Computed values

Formula, Space group, Case, Theory, "ZT at optimal n-type doping (T = 300 K, calculated κ_L)"
triclinic Cu2ZnGeTe2S2, P1, temperature: 300, "derived from AMSET without the carriers' screening of phonons (r2SCAN's bands fitted to HSE06's, with spin-orbit coupling), and from the phonons' Boltzmann equation (r2SCAN)", 0.0805
rhombohedral Bi3InS6, R3m, -, "derived from AMSET without the carriers' screening of phonons (r2SCAN's bands fitted to HSE06's, with spin-orbit coupling), and from the phonons' Boltzmann equation (r2SCAN+rVV10)", 0.053